First-principles data

crystal, symmetry, functional, result
PrYCu₂O₄, P3̄m1, DFT (r2SCAN), ab-plane effective electron mass 0.72 m_0; conduction-band effective mass along c 0.87 m_0
Rb₂VAs₂, Ibam, r2SCAN+rVV10, conduction-band effective mass along c 0.094 m_0; electron mass parallel to the b-axis 2.7 m_0; electron m* (∥ a) 9.2 m_0
Sr₂AgBr₅, C2/c, r2SCAN+rVV10, effective electron mass along c* 0.34 m_0; electron m* (∥ a) 0.35 m_0; electron mass parallel to the b-axis 0.41 m_0
LiAgTcBr₆, P3̄1c, r2SCAN+rVV10, ab-plane effective electron mass 3.7 m_0; conduction-band effective mass along c 6.2 m_0
Bi₆AtO₁₂, R3̄, r2SCAN+rVV10, ab-plane effective electron mass 7.8 m_0; conduction-band effective mass along c 3.3 m_0
SmTbY₂N₄, P2/m, DFT (r2SCAN), electron mass parallel to the b-axis 0.19 m_0; effective mass of electrons in the [101̄] direction 0.19 m_0; effective mass of electrons in the [101] direction 0.20 m_0
LaAgTe₂, P4̄2₁m, r2SCAN+rVV10, ab-plane effective electron mass 0.40 m_0; conduction-band effective mass along c 0.33 m_0
Rb₃Tl₂AgCl₆, C2/m, r2SCAN+rVV10, electron m* at 3° relative to the a axis 0.53 m_0; electron mass parallel to the b-axis 0.54 m_0; conduction-band effective mass at 3° from the normal to the (001) plane 1.3 m_0
BaPrTcN4, P21/m, DFT (r2SCAN), electron mass parallel to the b-axis 0.87 m_0; electron effective mass at 5° from the c axis 1.2 m_0; electron mass in a direction 5° away from the perpendicular to the b–c plane 5.7 m_0
YWN₃, Ama2, DFT (r2SCAN), electron m* (∥ a) 0.53 m_0; conduction-band effective mass along c 0.65 m_0
Tl₂InSbCl₆, R3, r2SCAN+rVV10, ab-plane effective electron mass 1.8 m_0; conduction-band effective mass along c 0.84 m_0
AgHg₂AlS₄, I4̄2m, DFT (r2SCAN), ab-plane effective electron mass 0.15 m_0; conduction-band effective mass along c 0.15 m_0
Cu₂Zn₃(AsO₄)₄, P1, DFT (r2SCAN), electron m* at 19° relative to the a axis 3.7 m_0; electron effective mass at 9° from the c axis 6.7 m_0
SrEuGe₂N₄, I4̄, DFT (r2SCAN), ab-plane effective electron mass 0.32 m_0; conduction-band effective mass along c 0.30 m_0
BaYCl₅, C2/c, r2SCAN+rVV10, conduction-band effective mass along c 0.80 m_0; electron mass parallel to the b-axis 4.4 m_0; effective electron mass along a* 5.7 m_0
Cs2PaI4Br2, C2/m, r2SCAN+rVV10, electron m* (∥ a) 13 m_0; electron mass parallel to the b-axis 29 m_0
AgCoPO₄, P1̄, r2SCAN+U, conduction-band effective mass at 15° to the b direction 0.46 m_0; conduction-band effective mass at 21° from the normal to the (001) plane 0.62 m_0; electron m* at 20° relative to the a axis 0.64 m_0
Na₂CdGeF₈, Cmmm, DFT (r2SCAN), electron m* (∥ a) 0.57 m_0; conduction-band effective mass along c 0.60 m_0; electron mass parallel to the b-axis 0.72 m_0
C14H15NO, Pc, r2SCAN+rVV10, electron mass parallel to the b-axis 0.79 m_0; conduction-band effective mass along c 2.5 m_0
CsCo₂SbBr₈, R3̄, r2SCAN+U+rVV10, ab-plane effective electron mass 7.3 m_0
Ba2AlTaO6, R-3m, DFT (r2SCAN), ab-plane effective electron mass 1.2 m_0; conduction-band effective mass along c 0.82 m_0
C₆H₉ClN₂O₆S, P2₁, r2SCAN+rVV10, electron effective mass at 12° from the c axis 1.9 m_0; electron mass in a direction 12° away from the perpendicular to the b–c plane 2.4 m_0; electron mass parallel to the b-axis 7.2 m_0
C₉H₇CrNO₃, P1̄, r2SCAN+rVV10, effective mass of electrons at an angle of 21° to [101̄] 3.5 m_0; effective mass of electrons at an angle of 4° to [101] 10 m_0
Ag₂₅Bi₃O₁₈, P3̄, DFT (r2SCAN), ab-plane effective electron mass 0.62 m_0; conduction-band effective mass along c 0.76 m_0
C₅H₁₁O₆P, P1̄, r2SCAN+rVV10, effective mass of electrons at an angle of 13° to [011̄] 0.90 m_0; effective mass of electrons at an angle of 24° to [11̄1̄] 1.2 m_0; electron m* at 20° relative to the a axis 3.3 m_0
Li₃YPu₂Te₆, C2/m, r2SCAN+rVV10, electron mass parallel to the b-axis 12 m_0; electron m* at 3° relative to the a axis 24 m_0; conduction-band effective mass at 3° from the normal to the (001) plane 49 m_0
Rb₃CeTb₂S₆, C2/m, r2SCAN+rVV10, electron mass parallel to the b-axis 0.66 m_0; electron m* at 6° relative to the a axis 0.67 m_0; conduction-band effective mass at 6° from the normal to the (001) plane 0.73 m_0
KLiInAs₂, C2/m, r2SCAN+rVV10, electron mass parallel to the b-axis 0.072 m_0; electron effective mass at 9° from the c axis 0.20 m_0; electron mass in a direction 9° away from the perpendicular to the b–c plane 0.26 m_0
C13H12Cl2N4OPb, P-1, r2SCAN+rVV10, effective mass of electrons at an angle of 6° to [11̄1] 1.5 m_0; effective mass of electrons at an angle of 20° to [11̄1̄] 4.6 m_0; effective mass of electrons at an angle of 26° to [110] 12 m_0
Cs3TbEr2S6, C2/m, r2SCAN+rVV10, electron m* (∥ a) 0.43 m_0; electron mass parallel to the b-axis 0.43 m_0; effective electron mass along c* 0.55 m_0
Na₃USn₂Se₆, C2/m, r2SCAN+rVV10, electron mass parallel to the b-axis 8.7 m_0; effective mass of electrons at an angle of 14° to [101̄] 10 m_0; effective mass of electrons at an angle of 15° to [101] 22 m_0
LuAlO₃, I4/mcm, DFT (r2SCAN), ab-plane effective electron mass 0.59 m_0; conduction-band effective mass along c 1.1 m_0